[r2SCAN meta-GGA] Pd6AlTe (P4/mmm): cell volume (8 atoms) = 124.9 Å³, volume per atom = 15.61 Å³
[r2SCAN meta-GGA] epsilon-SnCu3 (Pmmn): cell volume V (Z = 2) = 112.2 Å³
[r²SCAN+rVV10] BiSe (Cmcm): unit-cell volume (Z = 4) = 216.8 Å³
[HSE06 hybrid DFT] ZnCu2CdBa (I-4m2): conventional cell volume (10 atoms) = 227.3 Å³, volume per atom = 22.73 Å³